Computed values

With r2SCAN with HSE06 band edges, we obtain for the point defect H(i) in triclinic Y4Zr3O12 (yttrium zirconium oxide) (space group P-1, #2) (in the growth that favours it most) (remark: further charges may be stable) a formation energy with Fermi level at valence band top (charge +1) of -1.92 eV and a formation energy with Fermi level at valence band top (charge -1) of 5.12 eV.

Calculations on the point defect Va(Sn) in tetragonal OSn (in the growth that favours it most) with r2SCAN+rVV10 with HSE06 band edges (remark: further charges may be stable) yield a formation energy with Fermi level at valence band top (charge -2) of 1.82 eV.

Calculations on the point defect Na(Sr) in cubic Br3CLiN2Sr2 (space group Fd-3m, #227) (in the growth that favours it most) with r2SCAN with HSE06 band edges (remark: further charges may be stable) yield a formation energy with Fermi level at valence band top (charge 0) of 2.80 eV and a formation energy with Fermi level at valence band top (charge -1) of 4.08 eV.

Calculations on the point defect Co(Mg) in orthorhombic Mg3HgS4 (magnesium mercury sulfide) (space group Pmn2_1, #31) (site 2a at 0 0.17 0, in the growth that favours it most) with r2SCAN with HSE06 band edges yield a formation energy with Fermi level at valence band top (charge +3) of 0.02 eV, a formation energy with Fermi level at valence band top (charge +2) of -0.52 eV, a formation energy with Fermi level at valence band top (charge +1) of -0.49 eV, a formation energy with Fermi level at valence band top (charge 0) of 0.27 eV, a formation energy with Fermi level at valence band top (charge -1) of 3.41 eV and a formation energy with Fermi level at valence band top (charge -2) of 7.24 eV.

With r2SCAN with HSE06 band edges, we obtain for the point defect S(Se) in cubic FeSe2 (in the growth that favours it most) a formation energy with Fermi level at valence band top (charge +1) of -1.06 eV and a formation energy with Fermi level at valence band top (charge 0) of 0.14 eV.

Calculations on the point defect Cl(O) in huanzalaite (MgO4W) (site 4g at 0.28 0.39 0.06, in the growth that favours it most) with r2SCAN with HSE06 band edges (remark: further charges may be stable) yield a formation energy with Fermi level at valence band top (charge +1) of -1.50 eV and a formation energy with Fermi level at valence band top (charge 0) of 2.24 eV.

Calculations on the point defect Va(S) in monoclinic Ca5S4Se (space group C2/m, #12) (site 4i at 0.4 0 0.1, in the growth that favours it most) with r2SCAN with HSE06 band edges (remark: further charges may be stable) yield a formation energy with Fermi level at valence band top (charge +2) of -3.71 eV, a formation energy with Fermi level at valence band top (charge +1) of -2.16 eV and a formation energy with Fermi level at valence band top (charge 0) of 0.49 eV.

Calculations on the point defect Va(C) in orthorhombic C14H10N6S4Zn (space group P2_12_12, #18) (site 4c at 0.1 0.3 0.12, in equilibrium with the phases into which the crystal would decompose) with r2SCAN+rVV10 with HSE06 band edges (remark: further charges may be stable) yield a formation energy with Fermi level at valence band top (charge +1) of 0.05 eV, a formation energy with Fermi level at valence band top (charge 0) of 0.53 eV and a formation energy with Fermi level at valence band top (charge -2) of 6.23 eV.